AgNbF₆ [R3̄]
functional: DFT-r2SCAN
volume of the unit cell (hexagonal axes): 386.9 Å³
number of atoms in the cell: 24

Ba₂Y₂O₅ [Ima2]
functional: MACE-MPA-0 (machine-learned potential)
cell volume (Z = 4): 692.9 Å³

Hf₂Al₃ [Fdd2]
functional: DFT-r2SCAN
cell volume (40 atoms): 716.4 Å³

Ti₃Re₂Cd [P4/mmm]
functional: rev-vdW-DF2
unit cell volume: 96.96 Å³
number of formula units Z: 1

Rb₂CaPu₃O₁₂ [C2]
functional: DFT-r2SCAN
unit-cell volume: 659.2 Å³
number of formula units Z: 2

MnNiAlSn [F4̄3m]
functional: AM05
unit cell volume (Z = 4): 238.7 Å³

Ac₂Mg₆Si₃ [P6̄2m]
functional: DFT-r2SCAN
unit cell volume (Z = 1): 266.6 Å³
volume per atom: 24.24 Å³

Ti₅MoN₆ [C2/m]
functional: DFT-r2SCAN
cell volume V: 229.4 Å³
number of atoms in the cell: 24

rocksalt ErS
functional: DFT-r2SCAN
remark: not the ground state
volume of the conventional unit cell (8 atoms): 168.5 Å³
volume per atom: 21.06 Å³

In₂PAs [R3m]
functional: DFT-PBE
unit-cell volume (hexagonal axes): 336.1 Å³
number of formula units Z: 3

spinel MnRh₂O₄
functional: r2SCAN+U
unit cell volume (56 atoms): 643.4 Å³
volume per atom: 11.49 Å³

HoCoGa [Pnma]
functional: DFT-r2SCAN
volume of the unit cell: 212.4 Å³
number of formula units Z: 4
volume per atom: 17.70 Å³